| compound | symmetry | method | mixing enthalpy with respect to F-43m GaSb and F-43m AlSb [meV per atom] |
|---|---|---|---|
| ordered Al<sub>0.5</sub>Ga<sub>0.5</sub>Sb | P-4m2, tetragonal | PET-OMat-S (machine-learned potential) | 1.973 |